La2CrPd3As4 in P-4m2
functional: r²SCAN
mean Bader charge (La): 1.62 e
mean Bader charge (Cr): 0.69 e
mean Bader charge (Pd): -0.49 e
mean Bader charge (As): -0.62 e

Sc2TaN3 in Pnma
functional: r²SCAN
mean Bader charge (Sc): 1.79 e
mean Bader charge (Ta): 2.12 e
mean Bader charge (N): -1.90 e

Y2PdPt3Si4 in P-4m2
functional: r²SCAN
mean Bader charge (Y): 1.80 e
mean Bader charge (Pd): -0.77 e
mean Bader charge (Pt): -2.09 e
mean Bader charge (Si): 0.86 e

CrPdPt2 in P4/mmm
functional: r²SCAN
mean Bader charge (Cr): 1.15 e
mean Bader charge (Pd): -0.13 e
mean Bader charge (Pt): -0.51 e

Ca4Hf4O11 in Pm
functional: r²SCAN
mean Bader charge (Ca): 1.56 e
mean Bader charge (Hf): 2.38 e
mean Bader charge (O): -1.43 e

palladium sulfite in C2/m
functional: r2SCAN+rVV10
mean Bader charge (Pd): 0.96 e
mean Bader charge (S): 2.62 e
mean Bader charge (O): -1.19 e

Bi3SbAs4 in Pm-3m
functional: r2SCAN+rVV10
mean Bader charge (Bi): 0.70 e
mean Bader charge (Sb): 0.47 e
mean Bader charge (As): -0.64 e

RbNa2LiH4 in Cmcm
functional: r²SCAN
mean Bader charge (Rb): 0.76 e
mean Bader charge (Na): 0.83 e
mean Bader charge (Li): 0.86 e
mean Bader charge (H): -0.82 e

YPdBC in P4/nmm
functional: r²SCAN
mean Bader charge (Y): 1.92 e
mean Bader charge (Pd): -0.40 e
mean Bader charge (B): 0.82 e
mean Bader charge (C): -2.34 e

Ag7Ge in Fm-3m
functional: r²SCAN
mean Bader charge (Ag): 0.00 e
mean Bader charge (Ge): 0.01 e

LiSrCuF6 in P312
functional: r²SCAN
mean Bader charge (Li): 0.92 e
mean Bader charge (Sr): 1.76 e
mean Bader charge (Cu): 1.76 e
mean Bader charge (F): -0.74 e

AcMnIO6 in P312
functional: r²SCAN
mean Bader charge (Mn): 1.54 e
mean Bader charge (Ac): 2.43 e
mean Bader charge (I): 3.64 e
mean Bader charge (O): -1.27 e